{"compound": "monoclinic Ge1 Hg2 I6", "space_group": "C2/m", "method": "r2SCAN+rVV10", "5d orbital population per Hg atom (occupied states)": 10, "occupied Hg 5d band centre relative to the VBM [eV]": -6.40, "4s orbital population per Ge atom (occupied states)": 2.0, "occupied Ge 4s band centre relative to the VBM [eV]": -6.55, "4p orbital population per Ge atom (occupied states)": 1.9, "5p orbital population per I atom (occupied states)": 5.3}
{"compound": "hexagonal Al1 C1 Nb1 Ti1", "space_group": "P63mc", "method": "r2SCAN", "3d orbital population per Ti atom (occupied states)": 2.8, "E_F-referenced center of mass of the occupied Ti 3d partial DOS [eV]": -2.45, "4d orbital population per Nb atom (occupied states)": 4.1, "E_F-referenced center of mass of the occupied Nb 4d partial DOS [eV]": -2.91, "3p orbital population per Al atom (occupied states)": 2.2, "E_F-referenced center of mass of the occupied Al 3p partial DOS [eV]": -2.76}
{"compound": "Y5Ga2Bi", "space_group": "I4/mcm", "method": "r2SCAN", "6s orbital population per Bi atom (occupied states)": 1.6, "E_F-referenced center of mass of the occupied Bi 6s partial DOS [eV]": -11.51, "6p orbital population per Bi atom (occupied states)": 3.8, "E_F-referenced center of mass of the occupied Bi 6p partial DOS [eV]": -3.15}
{"compound": "tetragonal Cu1 Pt1 Sb2 Sr1", "space_group": "P4/nmm", "method": "r2SCAN", "5d orbital population per Pt atom (occupied states)": 9.1, "E_F-referenced center of mass of the occupied Pt 5d partial DOS [eV]": -3.83, "3d orbital population per Cu atom (occupied states)": 9.8, "E_F-referenced center of mass of the occupied Cu 3d partial DOS [eV]": -2.99, "5s orbital population per Sb atom (occupied states)": 1.7, "E_F-referenced center of mass of the occupied Sb 5s partial DOS [eV]": -9.76}
{"compound": "tetragonal Cs1 F1 H2 Sr1", "space_group": "P4/mmm", "method": "r2SCAN", "5p orbital population per Cs atom (occupied states)": 6.0, "occupied Cs 5p band centre relative to the VBM [eV]": -7.88, "1s orbital population per H atom (occupied states)": 1.6, "occupied H 1s band centre relative to the VBM [eV]": -0.72, "2p orbital population per F atom (occupied states)": 5.8, "occupied F 2p band centre relative to the VBM [eV]": -3.66}
{"compound": "tetragonal La4 Mg1 Zn1", "space_group": "P4/mmm", "method": "r2SCAN", "5d orbital population per La atom (occupied states)": 2.5, "E_F-referenced center of mass of the occupied La 5d partial DOS [eV]": -1.06, "4f orbital population per La atom (occupied states)": 0.1, "E_F-referenced center of mass of the occupied La 4f partial DOS [eV]": -0.68, "3d orbital population per Zn atom (occupied states)": 9.9, "E_F-referenced center of mass of the occupied Zn 3d partial DOS [eV]": -7.12}
{"compound": "orthorhombic Cs3 K1 Se4", "space_group": "Immm", "method": "r2SCAN+rVV10", "5p orbital population per Cs atom (occupied states)": 6.0, "occupied Cs 5p band centre relative to the VBM [eV]": -8.51, "3p orbital population per K atom (occupied states)": 6.0, "occupied K 3p band centre relative to the VBM [eV]": -14.35, "4p orbital population per Se atom (occupied states)": 4.8, "occupied Se 4p band centre relative to the VBM [eV]": -1.75}
{"compound": "hexagonal Fe3 Sc1 Si2", "space_group": "P6/mmm", "method": "r2SCAN", "3d orbital population per Sc atom (occupied states)": 1.9, "E_F-referenced center of mass of the occupied Sc 3d partial DOS [eV]": -2.05, "3d orbital population per Fe atom (occupied states)": 6.9, "E_F-referenced center of mass of the occupied Fe 3d partial DOS [eV]": -2.62, "3p orbital population per Si atom (occupied states)": 3.1, "E_F-referenced center of mass of the occupied Si 3p partial DOS [eV]": -4.18}
{"compound": "tetragonal Bi1 Pr2", "space_group": "I4/mmm", "method": "r2SCAN+rVV10", "5d orbital population per Pr atom (occupied states)": 2.3, "E_F-referenced center of mass of the occupied Pr 5d partial DOS [eV]": -1.50, "6s orbital population per Bi atom (occupied states)": 1.6, "E_F-referenced center of mass of the occupied Bi 6s partial DOS [eV]": -11.04, "6p orbital population per Bi atom (occupied states)": 3.7, "E_F-referenced center of mass of the occupied Bi 6p partial DOS [eV]": -2.63}
{"compound": "orthorhombic As1 Cu5", "space_group": "Cmmm", "method": "r2SCAN", "3d orbital population per Cu atom (occupied states)": 9.8, "E_F-referenced center of mass of the occupied Cu 3d partial DOS [eV]": -3.10, "4s orbital population per As atom (occupied states)": 1.8, "E_F-referenced center of mass of the occupied As 4s partial DOS [eV]": -11.51, "4p orbital population per As atom (occupied states)": 4.1, "E_F-referenced center of mass of the occupied As 4p partial DOS [eV]": -4.60}
{"compound": "monoclinic Ac1 Cs2 Pu1 S4", "space_group": "P2/m", "method": "r2SCAN+rVV10", "5p orbital population per Cs atom (occupied states)": 5.9, "occupied Cs 5p band centre relative to the VBM [eV]": -9.11, "6d orbital population per Ac atom (occupied states)": 1.7, "5f orbital population per Ac atom (occupied states)": 0.5, "occupied Ac 5f band centre relative to the VBM [eV]": -3.22, "6d orbital population per Pu atom (occupied states)": 1.9}
{"compound": "tetragonal Al1 Cr1 Ir1 O6", "space_group": "P42nm", "method": "r2SCAN+U", "3p orbital population per Al atom (occupied states)": 0.6, "occupied Al 3p band centre relative to the VBM [eV]": -5.25, "3d orbital population per Cr atom (occupied states)": 4.0, "occupied Cr 3d band centre relative to the VBM [eV]": -2.83, "5d orbital population per Ir atom (occupied states)": 6.3, "occupied Ir 5d band centre relative to the VBM [eV]": -4.21}
{"compound": "Yb2AlSi2", "space_group": "P4/mbm", "method": "r2SCAN", "5d orbital population per Yb atom (occupied states)": 2.0, "E_F-referenced center of mass of the occupied Yb 5d partial DOS [eV]": -3.14, "4f orbital population per Yb atom (occupied states)": 13.7, "E_F-referenced center of mass of the occupied Yb 4f partial DOS [eV]": -0.32, "3p orbital population per Al atom (occupied states)": 2.0, "E_F-referenced center of mass of the occupied Al 3p partial DOS [eV]": -3.05}
{"compound": "orthorhombic Cu1 Ir2 Mg5", "space_group": "Pbam", "method": "r2SCAN", "5d orbital population per Ir atom (occupied states)": 8.7, "E_F-referenced center of mass of the occupied Ir 5d partial DOS [eV]": -2.17, "3d orbital population per Cu atom (occupied states)": 9.9, "E_F-referenced center of mass of the occupied Cu 3d partial DOS [eV]": -3.26}
{"compound": "Y6Se5", "space_group": "C2/m", "method": "r2SCAN+rVV10", "4d orbital population per Y atom (occupied states)": 2.2, "4p orbital population per Se atom (occupied states)": 4.5, "E_F-referenced center of mass of the occupied Se 4p partial DOS [eV]": -5.23}
{"compound": "tetragonal In1 La2 Rh5 Zn2", "space_group": "P4/mbm", "method": "r2SCAN", "5d orbital population per La atom (occupied states)": 2.3, "E_F-referenced center of mass of the occupied La 5d partial DOS [eV]": -2.77, "4f orbital population per La atom (occupied states)": 0.3, "E_F-referenced center of mass of the occupied La 4f partial DOS [eV]": -1.73, "4d orbital population per Rh atom (occupied states)": 8.5, "E_F-referenced center of mass of the occupied Rh 4d partial DOS [eV]": -1.97}